Compound; Space group; Functional; Result
AgAuTeS3; No. 11; r²SCAN; "conventional cell volume 280.1 Å³; number of formula units Z 2; volume per atom 23.34 Å³"
TiMoB2; Amm2; r2SCAN+rVV10; conventional cell volume (Z = 2) 81.68 Å³
LiBiMgO4; No. 74; r²SCAN; conventional cell volume (Z = 4) 342.2 Å³
CuInSiSe4; No. 82; r²SCAN; "conventional cell volume 352.9 Å³; number of atoms in the cell 14"
Nb2In; No. 139; HSE; "conventional cell volume 115.3 Å³; number of atoms in the cell 6"
SnCd2Te3; No. 31; GGA-PBEsol; "conventional cell volume 441.2 Å³; number of atoms in the cell 12"
MgTiS3; P1; r²SCAN; "conventional cell volume 200.1 Å³; number of atoms in the cell 10"
Rb2KIrBr6; No. 225; MS-PBEl; "conventional cell volume 1474 Å³; number of formula units Z 4"
InN; P-6m2; HSE; "conventional cell volume 25.81 Å³; number of formula units Z 1"
K3AmSi2O7; No. 63; r²SCAN; "conventional cell volume 841.9 Å³; number of formula units Z 4; volume per atom 16.19 Å³"
tetragonal Fe2B; I4/mcm; AM05; "conventional cell volume 102.6 Å³; number of atoms in the cell 12"
Y3PtNi2; No. 123; GGA-PBEsol; "conventional cell volume 115.5 Å³; number of formula units Z 1; volume per atom 19.25 Å³"
In2B5N6P; No. 160; r2SCAN+SOC; conventional cell volume (hexagonal axes, Z = 3) 388.7 Å³
Hf4CoAl; No. 97; GGA-PBEsol; "conventional cell volume 219.9 Å³; number of formula units Z 2; volume per atom 18.32 Å³"
BaSrCaH4Cl2; I4mm; r²SCAN; conventional cell volume (18 atoms) 338.8 Å³
ZrTiGe2O8; No. 82; rigid-ion Morse (force field); "conventional cell volume 257.3 Å³; number of formula units Z 2; volume per atom 10.72 Å³"
NaCr2O4; Pnma; r2SCAN+U+rVV10; conventional cell volume (Z = 4) 270.5 Å³
Mg2IrSi; No. 194; r²SCAN; "conventional cell volume (8 atoms) 132.8 Å³; volume per atom 16.60 Å³"
barium yttrium tantalate (Ba2YTaO6); No. 148; HSE; "conventional cell volume (hexagonal axes) 450.0 Å³; number of formula units Z 3"
Sc2Ni2Al; No. 71; r²SCAN; conventional cell volume (10 atoms) 159.9 Å³
NbRuSi; No. 62; BEEF-vdW; "conventional cell volume 179.5 Å³; number of formula units Z 4"
ScAlTa2O8; No. 44; HSE; conventional cell volume (24 atoms) 265.8 Å³
Y166 (YMn6Sn6); No. 191; r²SCAN; conventional cell volume (Z = 1) 255.6 Å³
KAlSTe; Pmm2; revPBE; "conventional cell volume 134.6 Å³; number of formula units Z 1"
Pd3Pb; No. 166; GGA-PBEsol; "conventional cell volume (hexagonal axes, Z = 3) 197.5 Å³; volume per atom 16.46 Å³"
WV3S8; No. 187; HSE06+D3(BJ); "conventional cell volume 197.1 Å³; number of atoms in the cell 12"
Cu5Hg2Ga; No. 69; LDA+SOC; "conventional cell volume 427.5 Å³; number of formula units Z 4; volume per atom 13.36 Å³"
NbVO5; No. 84; r²SCAN; "conventional cell volume 348.3 Å³; number of formula units Z 4"
TlMgIO6; No. 149; r²SCAN; "conventional cell volume 109.2 Å³; number of atoms in the cell 9"
Ga4TiO8; No. 12; PET-OMat-S (machine-learned potential); "conventional cell volume 302.2 Å³; number of atoms in the cell 26"
Zr2TaC2; No. 156; r²SCAN; "conventional cell volume 73.10 Å³; number of atoms in the cell 5; volume per atom 14.62 Å³"
LaPd2Ge2; I4/mmm; WC; "conventional cell volume (Z = 2) 191.1 Å³; volume per atom 19.11 Å³"